Simulation summary

At the r2SCAN level, PtSrZn<sub>6</sub> (P4/mmm) shows a minimum Zn–Zn interatomic distance of 2.52 Å, a minimum Pt–Zn interatomic distance of 2.56 Å and a minimum Sr–Zn interatomic distance of 3.33 Å.
According to r2SCAN with HSE06 band edges, P on Si's site in K2ZrSi3O9 (P63/m) (in the growth that favours it most) (remark: further charges may be stable) has a formation energy E<sub>f</sub> of the defect with charge +1 for a Fermi level at the top of the valence band of -3.54 eV, a formation energy E<sub>f</sub> of the defect with charge 0 for a Fermi level at the top of the valence band of 1.69 eV and a formation energy E<sub>f</sub> of the defect with charge -1 for a Fermi level at the top of the valence band of 7.09 eV.
According to HSE06, Ca<sub>2</sub>GaIn<sub>3</sub>Te<sub>8</sub> (Pm) ((010) biaxial strain, ε = +2.4%) has a wavenumber of the lowest-lying optical phonon at the Brillouin zone centre (negative if imaginary) of 18.63 1/cm.
At the r2SCAN level, InPdTm (P-62m) shows an energy below which phonons contribute half of the electrical resistivity at 77 K of 8.9 meV.